First-principles data

## silver magnesium fluoride (Ag$_6$MgF$_8$) (R$\bar{3}$)
HSE results
calculated least direct gap: 2.49 eV
calculated band gap with spin-orbit coupling: 2.28 eV

## intermetallic Ni$_4$NbV$_3$ (I4/mmm)
SevenNet-0 (machine-learned potential) results
elastic constant C44: 72.93 GPa
Poisson's ratio (Hill average): 0.396
longitudinal speed of sound in a polycrystal: 5.649 km/s
transverse speed of sound in a polycrystal: 2.340 km/s
elastic Debye temperature: 338.4 K

## intermetallic HfTaNb$_2$ (Fm$\bar{3}$m)
r²SCAN results
absorption of a small sphere in water (400 to 700 nm): 20 μm²/μm³
absorption of a small sphere in water (700 to 1350 nm): 2.7 μm²/μm³

## AgCd$_2$GaSe$_2$S$_2$ (Cm)
r²SCAN results
mean static permittivity: 10.8
mean polar phonon: 26 meV
mean phonon: 19 meV

## Cs$_3$RbPb$_5$Po(CO$_3$)$_4$F$_4$ (R3m)
PBE0 results
calculated least direct gap: 3.29 eV
density: 5.75 g/cm³

## RbNH₂SO₃ (Pbca)
r²SCAN results
mean Bader charge (Rb): 0.91 e
mean Bader charge (N): -1.39 e
mean Bader charge (H): 0.46 e
mean Bader charge (S): 3.87 e
mean Bader charge (O): -1.43 e

## intermetallic LaMg$_{12}$(100) slab (I4/mmm)
r²SCAN results
surface energy: 0.84 J/m²

## lithium terbium sulfide (LiTbS$_2$) (R$\bar{3}$m)
r²SCAN results
electron mass (in the ab plane): 0.44 m_e
electron mass (along c): 0.54 m_e